First-principles data

compound & symmetry & case & functional & remark & result \\
\hline
triclinic GaAl$_{3}$O$_{6}$ & P$\bar{1}$, No. 2 & at 600 kelvin & r2SCAN meta-GGA & - & lattice thermal conductivity 10 W/(m K); isotopically pure lattice thermal conductivity 10 W/(m K); lattice thermal conductivity in 100 nm grains 7.1 W/(m K); lattice thermal diffusivity 2.6 mm²/s; isochoric heat capacity 3.83 MJ/(m³ K); heat capacity weighted anharmonic linewidth percent of frequency 1.9 \\
monoclinic MgZnSSe & Pm, No. 6 & (001) plane strained biaxially by -0.8% & HSE06 hybrid DFT & - & calculated band gap 3.1 eV \\
WCo3 & P-6m2 & dilute P solute & r2SCAN meta-GGA & it replaces W; Another defect let the crystal relax to a form that is 4 meV per atom lower, so the crystal may be unstable, though in a metal so small a gain may come from the sampling of k-points; with a chemical potential of 0.0 eV for the replaced atom & heat of solution from its element -2.76 eV \\
Cd2HfSnO6 & R3 & +3% biaxial strain in the (0001) plane & LC-ωPBE & - & calculated smallest direct gap 8.731 eV \\
ZrS2 & R-3m & sheet, 1 layer & SevenNet-l3i5+D3(BJ) (machine-learned potential) & - & cleavage energy 0.4 J/m2 \\
SiC$_{0.786}$ glass (density 2.342 g/cm³) & - & - & r2SCAN with HSE06's shift & a learned potential made the glass; this method failed a lab check: refractive index & refractive index at 633 nm 3.020 \\
rhombohedral Hf$_{2}$V$_{3}$Ni & R$\bar{3}$m, No. 166 & - & r2SCAN meta-GGA & - & electron phonon coupling lambda 0.68; three lowest branches share of lambda 30 %; superconducting temperature 4.3 K; superconducting temperature anisotropic 4.8 K; superconducting temperature by McMillan's formula 4.8 K; superconducting temperature by Allen and Dynes formula 5.0 K \\
m-zirconium dioxide & - & Ta-Ge pair (Ta$_{\mathrm{Zr}}$–Ge$_{\mathrm{Zr}}$) & r2SCAN meta-GGA & - & transition level above valence band (+2/+1) -0.26 eV; transition level above valence band (+1/-1) 2.91 eV \\